{"formula": "Na2Li2SeS", "sg": "P-6m2, hexagonal", "xc": "r2SCAN+rVV10", "cell volume V (6 atoms) [Å³]": 110.9, "volume per atom [Å³]": 18.48}